First-principles data

- MgPSe3/SnS van der Waals heterostructure: r2SCAN+rVV10 with HSE06 band edges electron barrier from the lower sheet into the upper -0.612 eV
- CdBr2/InSe van der Waals heterostructure: r2SCAN+rVV10 with HSE06 band edges electron barrier from the lower sheet into the upper 0.547 eV
- PbBi2Te4 on HfNBr: r2SCAN+rVV10 with HSE06 band edges electron barrier from the lower sheet into the upper -0.919 eV
- Mo0.75W0.25Te2/WSeS van der Waals heterostructure: r2SCAN+rVV10 with HSE06 band edges electron barrier from the lower sheet into the upper 0.271 eV
- CaFI/MoO3 van der Waals heterostructure: r2SCAN+rVV10 with HSE06 band edges (remark: unreliable, as it has next to no gap) electron barrier from the lower sheet into the upper 4.42 eV
- MoTe2 on WTe2: r2SCAN+rVV10 with HSE06 band edges electron barrier from the lower sheet into the upper -0.0909 eV
- CaI2/HfSSe van der Waals heterostructure: r2SCAN+rVV10 with HSE06 band edges electron barrier from the lower sheet into the upper 2.36 eV
- ZrSeS/PtTe2 van der Waals heterostructure: r2SCAN+rVV10 with HSE06 band edges (remark: unreliable, as it has next to no gap) electron barrier from the lower sheet into the upper -0.662 eV
- MgPSe3/ZrSSe van der Waals heterostructure: r2SCAN+rVV10 with HSE06 band edges electron barrier from the lower sheet into the upper 1.35 eV
- Mo0.75W0.25Te2/PtSe2 van der Waals heterostructure: r2SCAN+rVV10 with HSE06 band edges electron barrier from the lower sheet into the upper 0.289 eV
- PtSeS/SnSb2Te4 van der Waals heterostructure: r2SCAN+rVV10 with HSE06 band edges electron barrier from the lower sheet into the upper 0.163 eV